Computed values

ordered Ba0.25Sr0.75O in Cmmm, No. 65 by r2SCAN → mass-specific heat capacity at room temperature 0.400 J/(g K)